alpha-quartz SiO2 (P3221), S on O's site next to a vacancy of Si by HSE06 (remark: S_O–v_Si(-4) may not be converged) => spin magnetic moment in the -4 charge state 0 μ_B